1. ThUPt₂ intermetallic (space group Pmmn, #59): r2SCAN meta-GGA bulk modulus B 122 GPa
2. manganese iron silicide (MnFeSi₂) (space group P4/mmm, #123): r2SCAN meta-GGA bulk modulus B 241 GPa
3. zirconium bismuth antimonide (Zr₃Bi₂Sb) (space group Cmcm, #63): r2SCAN+rVV10 bulk modulus B 97 GPa
4. titanium boride (Ti₂B₃) (space group Cmcm, #63): r2SCAN meta-GGA bulk modulus B 240 GPa